Calculated properties

DFT-PBEsol run on Co₄Pt₅Cd (space group #123) finished: unit-cell volume (Z = 1) = 136.5 Å³
rev-vdW-DF2 run on Ba₂CuO₂Te (space group #123) finished: unit-cell volume = 136.2 Å³, number of formula units Z = 1
DFT-PBE run on hcp technetium finished: unit-cell volume (2 atoms) = 28.88 Å³, volume per atom = 14.44 Å³
DFT-r2SCAN run on Sc₂Mo (space group #139) finished: unit-cell volume = 126.1 Å³, number of atoms in the cell = 6
OFR2 run on Sr₂PtZn (space group #160) finished: unit-cell volume (hexagonal axes) = 386.9 Å³, number of atoms in the cell = 12
RPBE run on barium disilicate (BaSi₂O₅) (space group #62) finished: unit-cell volume (Z = 4) = 522.2 Å³, volume per atom = 16.32 Å³
r2SCAN+U run on Cs₂PbMnF₆ (space group #194) finished: unit-cell volume (40 atoms) = 803.2 Å³, volume per atom = 20.08 Å³
HSEsol run on RuCo2CuRh2Al6 (space group Pmm2) finished: unit-cell volume = 146.9 Å³, number of atoms in the cell = 12
DFT-r2SCAN run on LaMo3N5 (space group P1) finished: unit-cell volume = 446.0 Å³, number of formula units Z = 4, volume per atom = 12.39 Å³
DFT-HSE06 run on CaHg (space group Cmcm) finished: unit-cell volume = 233.9 Å³, number of formula units Z = 4
DFT-PBEsol run on Cu₂NiO₂ (space group #164) finished: unit-cell volume (Z = 1) = 48.05 Å³
DFT-PBEsol run on delta-TiCu finished: unit-cell volume (Z = 1) = 27.30 Å³